DFT results

formula	symmetry	case	theory	result
Ga4Au8Ca	I4/mmm, tetragonal	-	DFT-r2SCAN	Ca-site Vzz 2.12 ×10²¹ V/m²; Ca quadrupolar asymmetry parameter ηQ 0.00; magnitude of the Ca quadrupole coupling constant 2.09 MHz; maximum calcium nuclear quadrupole resonance (NQR) frequency 0.448 MHz; Ga-site Vzz 3.68 ×10²¹ V/m²; Ga quadrupolar asymmetry parameter ηQ 0.28
InAg8Au2	C2/m, monoclinic	(001) facet, 12.5-Å-thick slab	DFT-r2SCAN	near-Fermi-level density of states (DOS, window half-width ≈ 0.2 eV) 0.268 states/eV per atom
TaBa2RbO5	Immm, orthorhombic	+0.8% (010) biaxial strain	GW (G₀W₀@HSE06)	calculated lowest direct bandgap 5.044 eV
U2Se3S	C2/m, monoclinic	-	r²SCAN+rVV10	S-site Vzz -1.18 ×10²¹ V/m²; S quadrupolar asymmetry parameter ηQ 0.25; magnitude of the S quadrupole coupling constant 1.97 MHz; maximum sulfur nuclear quadrupole resonance (NQR) frequency 0.996 MHz